Computed values

Within HSE06, InSCl in P21/m is found to have a computed VBM–CBM gap of 2.84 eV.